With DFT (r2SCAN), we obtain for Hf5NbFe4 in P4/mmm an energy above hull of 77 meV/atom, a cohesive energy of 5.77 eV/atom, a states at Fermi level of 0.51 per eV per atom, an unenhanced Sommerfeld coefficient of 11.9 mJ/(mol K²), a density of 12.24 g/cm³ and a formation energy with spin-orbit coupling of -0.089 eV/atom.

Calculations on Tm5Bi3 in No. 62 with r2SCAN+rVV10 (remark: 4f levels left out) yield an energy above hull of 0.0 meV/atom, a states at Fermi level of 0.65 per eV per atom, an unenhanced Sommerfeld coefficient of 12.16 mJ/(mol K²), a density of 11.08 g/cm³ and a formation energy with spin-orbit coupling of -0.775 eV/atom.

With r2SCAN+U, we obtain for BaFe2AmO5 in No. 123 an energy above hull of 18 meV/atom, a states at Fermi level of 0.06 per eV per atom, an unenhanced Sommerfeld coefficient of 1.26 mJ/(mol K²), a density of 7.94 g/cm³ and a formation energy with spin-orbit coupling of -2.454 eV/atom.

Calculations on SrMnTa2N4 in Cmcm with DFT (r2SCAN) yield an energy above hull of 115 meV/atom, a cohesive energy of 6.08 eV/atom, a states at Fermi level of 0.06 per eV per atom, an unenhanced Sommerfeld coefficient of 1.04 mJ/(mol K²), a density of 9.76 g/cm³ and a formation energy with spin-orbit coupling of -1.062 eV/atom.

Calculations on NiAs-type RhBi in P63/mmc with PBEsol+DMFT yield an electronic heat capacity coefficient γ of 3.356 mJ/(mol K²).

With PBEsol+DMFT, we obtain for Co7Pd in No. 187 an electronic heat capacity coefficient γ of 135.12 mJ/(mol K²).

Calculations on V4GeC2As in No. 187 with DFT (r2SCAN) yield an energy above hull of 22 meV/atom, a cohesive energy of 5.65 eV/atom, a states at Fermi level of 0.69 per eV per atom, an unenhanced Sommerfeld coefficient of 12.96 mJ/(mol K²) and a density of 6.62 g/cm³.

With PBEsol+DMFT, we obtain for the Zr3PtNi2Zn3(10-10) surface in No. 189 (d_slab = 12.0 Å) an electronic heat capacity coefficient γ of 17.748 mJ/(mol K²).

With DFT (r2SCAN), we obtain for PdIrVS4 in No. 74 an energy above hull of 95 meV/atom, a cohesive energy of 4.63 eV/atom, a states at Fermi level of 0.53 per eV per atom, an unenhanced Sommerfeld coefficient of 8.68 mJ/(mol K²), a density of 6.46 g/cm³ and a formation energy with spin-orbit coupling of -0.668 eV/atom.

With r2SCAN+rVV10, we obtain for Sr3Ca3As4P2 in No. 189 a vibrational entropy (50 K) of 41 J/(mol K), a vibrational entropy (100 K) of 142 J/(mol K), a vibrational entropy (200 K) of 305 J/(mol K), a vibrational entropy (298 K) of 415 J/(mol K), a vibrational entropy (600 K) of 618 J/(mol K) and a vibrational entropy (1000 K) of 770 J/(mol K).

Calculations on BaInAlF6 in No. 156 with DFT (r2SCAN) yield an isochoric heat capacity (50 K) of 61.2 J/(mol K), an isochoric heat capacity (100 K) of 109.8 J/(mol K), an isochoric heat capacity (200 K) of 165.6 J/(mol K), an isochoric heat capacity (298 K) of 191.7 J/(mol K), an isochoric heat capacity (600 K) of 215.1 J/(mol K) and an isochoric heat capacity (1000 K) of 220.5 J/(mol K).

Calculations on Na4BeAlSi4O12Cl in No. 82 with DFT (r2SCAN) yield an isochoric heat capacity (50 K) of 60 J/(mol K), an isochoric heat capacity (100 K) of 166 J/(mol K), an isochoric heat capacity (200 K) of 301 J/(mol K), an isochoric heat capacity (298 K) of 386 J/(mol K), an isochoric heat capacity (600 K) of 501 J/(mol K) and an isochoric heat capacity (1000 K) of 545 J/(mol K).

With DFT (r2SCAN), we obtain for Zr2Ir4Zn3 in C2/m an energy above hull of 71 meV/atom, a cohesive energy of 5.53 eV/atom, a states at Fermi level of 0.38 per eV per atom, an unenhanced Sommerfeld coefficient of 8.10 mJ/(mol K²), a density of 13.7 g/cm³ and a formation energy with spin-orbit coupling of -0.594 eV/atom.

Calculations on Cr3Sn2Se6 in No. 12 with DFT (r2SCAN) yield an energy above hull of 70 meV/atom, a cohesive energy of 3.55 eV/atom, a states at Fermi level of 0.32 per eV per atom, an unenhanced Sommerfeld coefficient of 8.4 mJ/(mol K²), a density of 5.63 g/cm³ and a formation energy with spin-orbit coupling of -0.618 eV/atom.

Calculations on Ba3Pt2Au3 in No. 63 with DFT (r2SCAN) yield an energy above hull of 57 meV/atom, a cohesive energy of 4.26 eV/atom, a states at Fermi level of 0.23 per eV per atom, an unenhanced Sommerfeld coefficient of 4.24 mJ/(mol K²), a density of 10.01 g/cm³ and a formation energy with spin-orbit coupling of -0.766 eV/atom.

With DFT (r2SCAN), we obtain for Ni0.67Si0.33 glass (remark: a learned potential made the glass) a vibrational entropy at 300 K of 3.25 k_B per atom and a zero-point energy of 43.4 meV/atom.